Task: estimate the GAM result for KTl2TaSe4 (I-42m).
Answer: cell volume 567.4 Å³ and number of formula units Z 2

Task: estimate the r2SCAN meta-GGA result for CaSbO2At (Cmcm).
Answer: conventional cell volume (Z = 4) 429.2 Å³

Q: What does r2SCAN meta-GGA give for Na2PtH6 (Fm-3m)?
A: The unit cell volume (36 atoms) is 383.4 Å³.

Q: What does DFT-LDA give for SnPtS4 (P2/m)?
A: The volume of the conventional unit cell is 114.6 Å³ and the number of atoms in the cell is 6.

Q: What does AM05 give for Pb2SnTiO6 (I4mm)?
A: The unit cell volume (20 atoms) is 262.2 Å³ and the volume per atom is 13.11 Å³.

Q: What does r2SCAN meta-GGA give for MoCrMn (Imma)?
A: The unit cell volume is 156.2 Å³ and the number of formula units Z is 4.

Q: What does r2SCAN meta-GGA give for Nb2OF8 (C2/m)?
A: The conventional cell volume is 301.4 Å³, the number of atoms in the cell is 22 and the volume per atom is 13.70 Å³.

Q: What does r2SCAN meta-GGA give for LiAu2As2 (I4/mmm)?
A: The cell volume (10 atoms) is 206.9 Å³.

Task: estimate the DFT-LDA result for TiAl3 (P-1).
Answer: volume of the unit cell (4 atoms) 60.02 Å³ and volume per atom 15.00 Å³

Task: estimate the DFT (PBE) result for L21 MnNi2Sn.
Answer: unit cell volume (Z = 4) 222.4 Å³ and volume per atom 13.90 Å³

Task: estimate the r2SCAN+rVV10 result for Pb3MgCl8 (R-3m).
Answer: conventional cell volume (hexagonal axes, 36 atoms) 1034 Å³

Q: What does SCAN+rVV10 give for ZnHfN2 (P3m1)?
A: The conventional cell volume (4 atoms) is 47.32 Å³ and the volume per atom is 11.83 Å³.

Task: estimate the r2SCAN meta-GGA result for HfZr2Pt3In3 (Amm2).
Answer: conventional cell volume 350.2 Å³ and number of formula units Z 2

Task: estimate the r2SCAN+rVV10 result for PbMgSe2 (R-3m).
Answer: unit cell volume (hexagonal axes) 589.9 Å³, number of formula units Z 6 and volume per atom 24.58 Å³

Q: What does r2SCAN+SOC give for Al2AgCu5 (P4/mmm)?
A: The unit-cell volume is 102.8 Å³ and the number of formula units Z is 1.

Q: What does revPBE give for Li4NCl (R-3m)?
A: The volume of the unit cell (hexagonal axes) is 246.7 Å³ and the number of atoms in the cell is 18.